Calculated properties

| formula | symmetry | method | remark | result |
|---|---|---|---|---|
| MoMnBa2O6 | I4/mmm | RPBE | not the ground state | unit-cell volume 288.5 Å³; number of atoms in the cell 20 |
| fcc calcium | - | PBEsol | - | unit-cell volume (4 atoms) 162.3 Å³; volume per atom 40.56 Å³ |
| PdCo4 | Immm | MACE-MPA-0 (machine-learned potential) | - | unit-cell volume (10 atoms) 119.8 Å³; volume per atom 11.98 Å³ |
| Sn2Ge3SeTe4 | Cm | PBEsol | - | unit-cell volume 548.9 Å³; number of atoms in the cell 20 |
| ScMg2Ag | Fm-3m | r2SCAN | - | unit-cell volume (16 atoms) 316.0 Å³ |
| Al4SbP3 | P-43m | PBE+D3(BJ) | - | unit-cell volume 177.5 Å³; number of formula units Z 1; volume per atom 22.19 Å³ |
| zirconium monosilicide | Pnma | r2SCAN | - | unit-cell volume (Z = 8) 282.2 Å³ |
| Ni4Np3Ge4 | Immm | r2SCAN | - | unit-cell volume (22 atoms) 378.0 Å³; volume per atom 17.18 Å³ |
| Au4Ti | I4/m | LDA | - | unit-cell volume 161.8 Å³; number of atoms in the cell 10 |
| Sn2LaKO6 | P4/mmm | r2SCAN | - | unit-cell volume (10 atoms) 134.3 Å³ |
| PbPdRh3Gd | R3m | r2SCAN | - | unit-cell volume (hexagonal axes) 327.4 Å³; number of atoms in the cell 18; volume per atom 18.19 Å³ |
| SnAl2LaSi | Cmcm | mBEEF | - | unit-cell volume 437.8 Å³; number of formula units Z 4 |
| IrCu2 | I4/mmm | PBEsol | - | unit-cell volume (6 atoms) 74.14 Å³ |
| CaFeGa4 | Pmma | r2SCAN | - | unit-cell volume 209.9 Å³; number of atoms in the cell 12 |
| Li4Sr3SnGeN6 | Cm | SevenNet-0 (machine-learned potential) | - | unit-cell volume (30 atoms) 421.9 Å³; volume per atom 14.06 Å³ |
| In3OBr | R3m | r2SCAN | - | unit-cell volume (hexagonal axes, Z = 3) 427.5 Å³ |
| Cd2HgAsAt3 | Pmm2 | r2SCAN+rVV10 | - | unit-cell volume (7 atoms) 269.0 Å³; volume per atom 38.43 Å³ |
| Sr2Rh4AgSb3 | P-4m2 | r2SCAN | - | unit-cell volume (10 atoms) 215.4 Å³ |
| BeI2 | I41/acd | PET-MAD (a learned potential that was trained on r2SCAN), at its own relaxed structure and not DFT's | - | unit-cell volume (Z = 32) 3308 Å³ |
| GaNiKF6 | P312 | PBEsol | - | unit-cell volume (9 atoms) 134.8 Å³; volume per atom 14.98 Å³ |
| In3Se4 | Fd-3m | r2SCAN | - | unit-cell volume 1552 Å³; number of formula units Z 8 |
| silver bromide | P-3m1 | HSE06 | - | unit-cell volume 322.8 Å³; number of atoms in the cell 12 |
| Mo3TiS2Se6 | P3m1 | r2SCAN+D3(BJ) | - | unit-cell volume (Z = 1) 241.2 Å³ |
| TiWSi4 | Cmme | PET-OMAD-S (machine-learned potential) | - | unit-cell volume (24 atoms) 326.5 Å³; volume per atom 13.60 Å³ |
| Pt2GeBi | Pbcm | r2SCAN+SOC | - | unit-cell volume 320.9 Å³; number of formula units Z 4 |
| CaCoRhAs2 | I-4m2 | r2SCAN | - | unit-cell volume 173.8 Å³; number of formula units Z 2; volume per atom 17.38 Å³ |
| Sr4GeTe2 | I-42d | r2SCAN | - | unit-cell volume 967.4 Å³; number of atoms in the cell 28 |
| CoFeY2Ge4 | C2 | PET-OMAD-S (machine-learned potential) | - | unit-cell volume 829.8 Å³; number of formula units Z 6 |
| HfSbS4 | C2/m | r2SCAN+D3(BJ) | - | unit-cell volume 276.9 Å³; number of formula units Z 2 |
| In3Al4As6Sb | Imm2 | HSE06 | - | unit-cell volume (28 atoms) 726.4 Å³ |
| Ta2AlC MAX phase | P63/mmc | vdW-DF2 | - | unit-cell volume 120.8 Å³; number of formula units Z 2 |
| Mn2IrCo | C2/m | PET-OMat-S (machine-learned potential) | not the ground state | unit-cell volume (8 atoms) 93.86 Å³ |